First-principles data

Compound, Case, Method, Remark, Result
non-crystalline O0.7143Nb0.2857, antimony dopant on a niobium site, HSE06, this method failed its lab check; a learned potential made the glass; the carrier often lies away from the defect, "std. dev. of the +1/0 charge transition level (above VBM, over sites) 0.25 eV"
amorphous HfO2, Au on Hf's site, HSE06, this method failed its lab check; a learned potential made the glass, "std. dev. of the 0/-1 charge transition level (above VBM, over sites) 0.24 eV; std. dev. of the -1/-2 charge transition level (above VBM, over sites) 0.34 eV; std. dev. of the -2/-3 charge transition level (above VBM, over sites) 0.38 eV; std. dev. of the -1/-3 charge transition level (above VBM, over sites) 0.35 eV"
non-crystalline O0.6667Hf0.1667Si0.1667, lead dopant on a hafnium site, HSE06, this method failed its lab check; a learned potential made the glass; the carrier often lies away from the defect, "std. dev. of the +1/0 charge transition level (above VBM, over sites) 0.33 eV"
non-crystalline O0.6667Si0.3333, thallium dopant on a silicon site, HSE06, this method failed its lab check; a learned potential made the glass; HSE06 spreads holes too much in silica, "std. dev. of the 0/-1 charge transition level (above VBM, over sites) 0.17 eV; std. dev. of the -1/-2 charge transition level (above VBM, over sites) 0.52 eV"